DFT results

1. CuMgO2 (copper magnesium oxide) (space group I41/amd): r2SCAN (remark: without LO-TO splitting) top optical phonon 607 cm-1
2. LaP3O9·3H2O (space group P-6): r2SCAN (remark: without LO-TO splitting) top optical phonon 3716 cm-1
3. Ca2AlF7 (calcium aluminum fluoride) (space group Pnma): r2SCAN+rVV10 (remark: without LO-TO splitting) top optical phonon 688 cm-1
4. YGaO3 (yttrium gallium oxide) (space group P63/mmc): r2SCAN (remark: has imaginary modes; without LO-TO splitting) top optical phonon 733 cm-1
5. In6WO12 (indium tungsten oxide) (space group R-3): r2SCAN (remark: without LO-TO splitting) top optical phonon 819 cm-1
6. Sc2O2S (space group P-3m1): r2SCAN (remark: without LO-TO splitting) top optical phonon 521 cm-1
7. intermetallic BaHg2 (space group Imma): r2SCAN (remark: without LO-TO splitting) top optical phonon 101 cm-1
8. MgAgSe2O6 (space group C2/m), +2.4% uniaxial deformation along [100], cell otherwise fixed: SevenNet-l3i5 (machine-learned potential) (remark: without LO-TO splitting) top optical phonon 846 cm-1
9. C12H8FeN10 (space group C2/m): r2SCAN+rVV10 (remark: without LO-TO splitting) top optical phonon 3240 cm-1
10. FeTi4(PO4)6 (space group P-1): r2SCAN+U (remark: without LO-TO splitting) top optical phonon 1264 cm-1
11. intermetallic Ca2Rh2Zn (space group Immm): PBEsol (remark: without LO-TO splitting) top optical phonon 238 cm-1
12. Hf2MnFeIr2Al2 (space group P-4m2): PET-OMat-S (machine-learned potential) (remark: without LO-TO splitting) top optical phonon 312 cm-1
13. Ba5P9 (barium phosphide) (space group Fdd2): r2SCAN+rVV10 (remark: without LO-TO splitting) top optical phonon 472 cm-1
14. intermetallic RuRh2Pt (space group I-4m2): HSE06 (remark: without LO-TO splitting) top optical phonon 221 cm-1
15. Au2AsPS8 (space group C2): r2SCAN (remark: without LO-TO splitting) top optical phonon 543 cm-1
16. BaAg2SeS (space group I4cm): r2SCAN+rVV10 (remark: has imaginary modes; without LO-TO splitting) top optical phonon 261 cm-1